Hg2Zn3Se4Te in R3m by r2SCAN meta-GGA -> volume of the conventional unit cell (hexagonal axes, 30 atoms) 796.5 Å³
clinocervantite (SbO2) by MACE-MPA-0 (machine-learned potential) -> volume of the conventional unit cell 332.1 Å³, number of atoms in the cell 24, volume per atom 13.84 Å³
MgTiWO6 in P3 by r2SCAN meta-GGA -> volume of the conventional unit cell 94.59 Å³, number of atoms in the cell 9, volume per atom 10.51 Å³
Cd2ZnSSe2 in Cmc21 by Stillinger-Weber (force field) -> volume of the conventional unit cell (24 atoms) 598.6 Å³, volume per atom 24.94 Å³